With r2SCAN, we obtain for Ba2AsF7 in C2/c, #15 a shear modulus G of 16.1 GPa, a Young's modulus of 37.7 GPa, a ν of 0.17, a theoretical density of 4.76 g cm⁻³, a hydrostatic bulk modulus of 17.8 GPa and an A^U of 0.95.
With r²SCAN+rVV10 with HSE06 band edges, we obtain for NdTe (100) (Fm-3m) on a ZnS (110) (F-43m) substrate (remark: this method failed a lab check: a barrier's change between two metals on one substrate; 4f levels left out) a Schottky barrier height for electrons of 1.06 eV and a Schottky barrier height for holes of 2.34 eV.
With PBEsol, we obtain for RuSn in P63/mmc (remark: without LO-TO splitting) a highest Γ-point phonon frequency of 198 cm⁻¹.
Calculations on HfVMo2N4 in P3m1, #156 (under biaxial strain of -0.5% in the (0001) plane) with PBEsol (remark: doubtful: the average over energy may be far from the value at the Fermi level itself, and can even change the other way) yield a mean density of states in a window of roughly ±0.2 eV centred on EF of 0.440 states/eV per atom.
Calculations on LaRhAsO in P4/nmm, #129 with r2SCAN (remark: metallic, and in good metals electrons carry most of the heat) yield an electronic thermal conductivity from the Wiedemann–Franz law at 300 K of 8.8 W/(m K), a Pugh's ratio B/G of 2.21, a longitudinal sound velocity vL of 4.54 km/s, a transverse wave speed cT of 2.41 km/s, a Debye-averaged speed of sound of 2.69 km/s, a Debye temperature TD of 304 K and a minimal lattice thermal conductivity (k_min) of 0.75 W/(m K).
Calculations on Na2SrPbCl6 in R3, #146 with r²SCAN+rVV10 yield a formation energy of -2.1 eV per atom.
With r2SCAN, we obtain for Ho3GaO6 in Cmc2_1, #36 a shear modulus G of 72.0 GPa, a Young's modulus of 188 GPa, a ν of 0.30, a theoretical density of 8.46 g cm⁻³, a hydrostatic bulk modulus of 159 GPa and an A^U of 0.40.
Calculations on YMg8Ni4 in I4/mmm with r2SCAN yield a mean Bader basin volume V_Bader of Y of 18.8 Å³, a mean Bader basin volume V_Bader of Mg of 8.1 Å³ and a mean Bader basin volume V_Bader of Ni of 35.5 Å³.
Calculations on dialuminum trisulfide in C2/m, #12 with r2SCAN yield a cell volume per atom of 19 Å^3/atom.
Calculations on SrCaCu4Al2 in P-6m2, #187 with r2SCAN yield a perceptual lightness L* of 83, an a* value of -1, a b* of 4 and a chroma C* of 4.
With MACE-MPA-0 (machine-learned potential), we obtain for BeCu2PbSe4 in Aem2, #39 a S-wave velocity of the polycrystalline material of 1.703 km/s and a Debye temperature from elastic wave velocities of 200.8 K.
Calculations on Pd2B (101) (Pnnm) on a BaAl2O4 (10-10) (P6_322) substrate with r²SCAN+rVV10 with HSE06 band edges (remark: this method failed a lab check: a barrier's change between two metals on one substrate) yield a Schottky barrier height for electrons of 2.11 eV and a Schottky barrier height for holes of 3.52 eV.
With r²SCAN with HSE06 band edges, we obtain for Zn_{In} in Ag2ZnIn2S5 in Cm, #8 (at (0.81, 0, 0.8) on Wyckoff site 2a, growth optimized to form this defect) a formation energy for EF in the middle of the band gap of 0.01 eV.
With r2SCAN, we obtain for TiCu4Ag in F-43m, #216 a K0 of 153 GPa.
With r²SCAN+rVV10, we obtain for Cs2Po in Fm-3m, #225 a Cs root mean square displacement (1D RMSD) at 0 K of 0.056 Å and a Po root mean square displacement (1D RMSD) at 0 K of 0.047 Å.
With B3LYP, we obtain for Zn2SiS4 in I-42m a cell volume per atom of 22 Å^3/atom.